Calculated properties

With PBEsol, we obtain for Ba2 La1 O6 Ta1 (R-3) a unit cell volume (hexagonal axes, Z = 3) of 475.6 Å³. With r2SCAN, we obtain for CoCu4Al5 (C2/m) a volume of the conventional unit cell of 267.3 Å³, a number of formula units Z of 2 and a volume per atom of 13.37 Å³. With PET-MAD-S 1.6 (machine-learned potential), we obtain for Ge2 Ta3 (P4/mbm) a conventional cell volume (10 atoms) of 164.1 Å³ and a volume per atom of 16.41 Å³. Calculations on F6 Rb2 Si1 (Fm-3m) with r2SCAN yield a unit cell volume (Z = 4) of 594.0 Å³ and a volume per atom of 16.50 Å³. With HSE06, we obtain for Cd3 Hg1 Se6 Zn2 (Cm) a unit cell volume (24 atoms) of 647.3 Å³ and a volume per atom of 26.97 Å³. Calculations on Al3 As6 Ga1 In5 Sb3 (P31m) with PET-OMAD-S (machine-learned potential) yield a unit cell volume of 499.6 Å³ and a number of atoms in the cell of 18. With TM, we obtain for Cu1 Ru1 (P4/nmm) (remark: doubtful: the cell isn't fully relaxed) a unit cell volume of 50.40 Å³ and a number of atoms in the cell of 4. With PBE, we obtain for C5 Ta4 W1 (R-3m) a volume of the conventional unit cell (hexagonal axes, 30 atoms) of 331.5 Å³ and a volume per atom of 11.05 Å³. Calculations on Al2 As5 Ga2 In3 P2 (Cm) with r2SCAN+D3(BJ)-ATM yield a unit cell volume (Z = 2) of 674.6 Å³. Calculations on Al1 Ga2 P1 Sb2 (Imm2) with PBEsol yield a unit cell volume of 307.7 Å³ and a number of formula units Z of 2. Calculations on Ti9Zn3C2N (P-3m1) with PBEsol yield a cell volume (Z = 1) of 206.5 Å³. With PET-OMAD-S (machine-learned potential), we obtain for Hg1 Mg1 S2 (R3m) a conventional cell volume (hexagonal axes) of 286.2 Å³, a number of formula units Z of 3 and a volume per atom of 23.85 Å³. With PBEsol, we obtain for Ta2WRu3 (Amm2) a volume of the unit cell of 183.0 Å³, a number of atoms in the cell of 12 and a volume per atom of 15.25 Å³. Calculations on Al1 C1 Mn2 Y1 (Cmcm) with r2SCAN yield a conventional cell volume (20 atoms) of 306.4 Å³ and a volume per atom of 15.32 Å³. Calculations on Ag6 Al1 (C2/m) with r2SCAN yield a cell volume V of 237.0 Å³, a number of formula units Z of 2 and a volume per atom of 16.93 Å³. Calculations on CsPt2Se3 (R-3m) with r2SCAN yield a unit-cell volume (hexagonal axes, 36 atoms) of 1039 Å³ and a volume per atom of 28.87 Å³.